Computed values

Crystal, Symmetry, Theory, Result
Si15BC16, P3m1, r2SCANh, unit cell volume (Z = 1) 322.6 Å³
MgO₃Zr, "R3̄, rhombohedral", GGA-PBEsol, "unit cell volume (hexagonal axes, Z = 6) 346.1 Å³; volume per atom 11.54 Å³"
Zn12TiSi5O24, P1, r2SCANh, unit cell volume (Z = 1) 527.1 Å³
Co5Pd2Ni5, C2/m, GGA-PBEsol, unit cell volume 267.6 Å³; number of atoms in the cell 24
AuS₅SbTa, "P1̄, triclinic", r2SCAN+rVV10, unit cell volume (Z = 2) 423.5 Å³
Ga₇InS₈, "P3m1, trigonal", PBE+D3(BJ), unit cell volume 355.4 Å³; number of formula units Z 1; volume per atom 22.21 Å³
Nb5Ti, C2/m, GGA-PBEsol, unit cell volume 207.9 Å³; number of formula units Z 2
GaN₃Ra₃, "Cmcm, orthorhombic", r2SCAN meta-GGA, unit cell volume 663.6 Å³; number of atoms in the cell 28
LiS, "P6̄m2, hexagonal", GGA-PBEsol, unit cell volume 65.46 Å³; number of atoms in the cell 4
Cd₂Pd₃Si, "R3̄m, rhombohedral", PET-MAD-S 1.6 (machine-learned potential), unit cell volume (hexagonal axes) 297.2 Å³; number of atoms in the cell 18
In₂Sb₅, "R3̄m, rhombohedral", PET-OMAD-S (machine-learned potential), "unit cell volume (hexagonal axes, Z = 3) 549.4 Å³"
Li2SnSe3, Cc, r2SCAN+rVV10, unit cell volume 605.5 Å³; number of atoms in the cell 24
BaMg₂N₂, "P3̄m1, trigonal", r2SCAN meta-GGA, unit cell volume 78.29 Å³; number of formula units Z 1
Hg₂SrTe₃, "Cc, monoclinic", r2SCAN+rVV10, unit cell volume 821.0 Å³; number of formula units Z 4
CNZr₂, "P6₃/mmc, hexagonal", BEEF-vdW, unit cell volume (8 atoms) 104.1 Å³
Ge₂HfN₈Si₃, "Cc, monoclinic", GGA-PBEsol, unit cell volume 678.6 Å³; number of formula units Z 4
B₃KO₉Zn₄, "P2/c, monoclinic", HSEsol, unit cell volume (34 atoms) 427.4 Å³
NbIrCu4, F-43m, HISS, unit cell volume 302.4 Å³; number of formula units Z 4
AsPdSc, "Pnma, orthorhombic", r2SCAN meta-GGA, unit cell volume (12 atoms) 205.0 Å³
BaMg2(PO4)2, R-3, r2SCAN meta-GGA, "unit cell volume (hexagonal axes, 39 atoms) 471.1 Å³; volume per atom 12.08 Å³"
Ag₂AlGaSSe₃, "P1, triclinic", PET-OMat-S (machine-learned potential), unit cell volume 196.3 Å³; number of formula units Z 1; volume per atom 24.53 Å³
scheelite-type CaMoO₄, "I4₁/a, tetragonal", HSE06 hybrid DFT, unit cell volume (Z = 4) 315.6 Å³
CNbTa, "P3̄m1, trigonal", SCAN, unit cell volume (Z = 2) 83.41 Å³
alpha-AgGaO₂, -, HSE06 hybrid DFT, "unit cell volume (hexagonal axes, 12 atoms) 145.0 Å³"
Nb3Si2, P4/mbm, GGA-PBEsol, unit cell volume 155.9 Å³; number of formula units Z 2; volume per atom 15.59 Å³
BrCl₄La₄N, "C2/m, monoclinic", r2SCAN+rVV10, unit cell volume 547.2 Å³; number of formula units Z 2; volume per atom 27.36 Å³
SSeZn₂, "Cm, monoclinic", GGA-PBE, unit cell volume 524.9 Å³; number of formula units Z 6
C14H8ClCuN5O4, Cc, r2SCAN+rVV10, unit cell volume (Z = 4) 1416 Å³
AlC₂ScZn, "P4̄m2, tetragonal", PET-OMat-S (machine-learned potential), unit cell volume (Z = 1) 67.85 Å³; volume per atom 13.57 Å³
GeN₂Na₂, "Ibam, orthorhombic", HSEsol, unit cell volume (20 atoms) 269.8 Å³
Br₂HgO₂SnSr, "Cm, monoclinic", r2SCAN meta-GGA, unit cell volume 323.8 Å³; number of atoms in the cell 14; volume per atom 23.13 Å³
Al4GaN5, R3m, PET-MAD-S 1.6+D3(BJ) (machine-learned potential), "unit cell volume (hexagonal axes, 30 atoms) 315.8 Å³; volume per atom 10.53 Å³"